First-principles data

formula & symmetry & system & theory & result \\
\hline
nickel manganese fluoride NiMnF$_{6}$ & R-3 & XPS F 1s signal & r²SCAN+U & core-level-to-VBM binding energy difference 681.79 eV \\
infinite-layer CaCuO$_{2}$ & - & XPS O 1s signal & HSE & core-level-to-VBM binding energy difference 527.03 eV \\
Zr$_{3}$GeO$_{8}$ & I-42m & XPS Zr 3d5/2 signal & HSE & core-level-to-VBM binding energy difference 178.13 eV \\
delafossite silver aluminum oxide & R-3m & XPS Al 2p signal, reference: aluminium, in space group 225 & r²SCAN & core-level-to-VBM binding energy difference 72.60 eV; core-level shift -0.10 eV; core-level shift excluding final-state screening -2.08 eV; relaxation contribution to the binding energy shift 1.98 eV \\
KAs4O6Br & P6/mmm & O 1s core level & HSE & core-level-to-VBM binding energy difference 528.86 eV \\
CuSc5Se8 & F-43m & Cu 2p3/2 core level & HSE & core-level-to-VBM binding energy difference 928.94 eV \\
indium vanadate & C2/m & XPS O 1s signal & HSE & core-level-to-VBM binding energy difference 526.80 eV \\
Bi$_{2}$(SeO$_{3}$)$_{2}$(SeO$_{4}$) & C2/c & XPS Bi 4f signal, reference: bismuth, in space group 166 & r²SCAN & core-level-to-VBM binding energy difference 157.45 eV; core-level shift 0.45 eV; core-level shift excluding final-state screening -1.07 eV; relaxation contribution to the binding energy shift 1.51 eV \\